DFT results

PBE run on W2Ru2GeSi7 [Pm] finished: volume of the conventional unit cell = 165.8 Å³, number of formula units Z = 1
r2SCAN run on BaCaZn2In2 [P-3m1] finished: volume of the conventional unit cell = 163.8 Å³, number of formula units Z = 1
HSEsol run on Co3NiMn4 [Im-3m] finished: volume of the conventional unit cell = 195.4 Å³, number of formula units Z = 2
SevenNet-0+D3(BJ) (machine-learned potential) run on K3Ag3Sb2 [R-3m] finished: volume of the conventional unit cell (hexagonal axes) = 707.2 Å³, number of atoms in the cell = 24, volume per atom = 29.47 Å³